First-principles data

With DFT-r2SCAN, we obtain for Ca6MgPd2 [No. 71] an E_form of -0.4 eV/atom.